Calculated properties

Calculations on BaLa2O2 [I4/mmm] (+3% biaxial strain in the (110) plane, other dimensions held) with r2SCAN (remark: doubtful: the average over energy may be far from the value at the Fermi level itself, and can even change the other way) yield an average DOS within approximately ±0.2 eV of the Fermi level of 0.881 states/eV per atom.

Calculations on AlGaNAs [P222₁] (+2% biaxial (010) strain at constant perpendicular cell length) with N12-SX (remark: doubtful: the average over energy may be far from the value at the Fermi level itself, and can even change the other way) yield an average DOS within approximately ±0.2 eV of the Fermi level of 0.062 states/eV per atom.

Calculations on TiZrW₂N₄ [P3m1] with HSE06 yield an average DOS within approximately ±0.2 eV of the Fermi level of 0.389 states/eV per atom.

Calculations on Pt₃YP [P4mm] with r²SCAN+SOC yield an average DOS within approximately ±0.2 eV of the Fermi level of 0.447 states/eV per atom.

With r²SCAN+SOC, we obtain for Rh₂Cu₂WMo [Imm2] an average DOS within approximately ±0.2 eV of the Fermi level of 0.968 states/eV per atom.

Calculations on Pb₂SSe₂Te [P3m1] with PBEsol+SOC yield an average DOS within approximately ±0.2 eV of the Fermi level of 0.211 states/eV per atom.

Calculations on the TiScGe₄ (010) surface [Amm2] (9.3 Å thick film) with BEEF-vdW yield an average DOS within approximately ±0.2 eV of the Fermi level of 0.659 states/eV per atom.

With rVV10, we obtain for Mo2TiS3Se3 [P3m1] an average DOS within approximately ±0.2 eV of the Fermi level of 0.461 states/eV per atom, a GH of 28.81 GPa, an isotropic Young's modulus in the Voigt–Reuss–Hill (VRH) scheme of 71.44 GPa, an elastic modulus C11 of 132.2 GPa, an elastic modulus C12 of 17.88 GPa and an elastic modulus C13 of 25.05 GPa.